First-principles data

Compound; Symmetry; Functional; Result
tetragonal SnMgSb2; I-42d, #122; DFT-r2SCAN; "unit-cell volume (16 atoms) 556.4 Å³; volume per atom 34.77 Å³"
cubic LiAu3; Pm-3m, #221; PET-OMat-S (machine-learned potential); "cell volume 66.80 Å³; number of atoms in the cell 4"
C54 TiSi2; Fddd, #70; AM05; "cell volume V 329.6 Å³; number of atoms in the cell 24; volume per atom 13.73 Å³"
tetragonal MoNi; P4/mmm, #123; DFT-PBE; "conventional cell volume 26.37 Å³; number of formula units Z 1; volume per atom 13.18 Å³"
hexagonal AlOs3Sc2; P63/mmc, #194; DFT-r2SCAN; "unit cell volume 197.6 Å³; number of atoms in the cell 12"
orthorhombic MnCu2I4; Fmm2, #42; DFT-PBEsol; "volume of the unit cell 853.7 Å³; number of atoms in the cell 28; volume per atom 30.49 Å³"
tetragonal AlTaNi2; P4/mmm, #123; mBEEF; unit cell volume (Z = 1) 50.46 Å³
B1 NaBr; -; revPBE; "unit cell volume 235.3 Å³; number of atoms in the cell 8"
zincite (ZnO); -; CHGNet 0.3.0 (machine-learned potential); volume of the conventional unit cell (4 atoms) 49.60 Å³
monoclinic Cs5As3O10; C2/c, #15; r2SCAN+rVV10; unit-cell volume (Z = 4) 1588 Å³
KNbO3; Pm-3m; DFT-PBE; "volume of the unit cell (Z = 1) 65.24 Å³; volume per atom 13.05 Å³"
orthorhombic BiSr2RbO5; Immm, #71; DFT-r2SCAN; cell volume (18 atoms) 310.7 Å³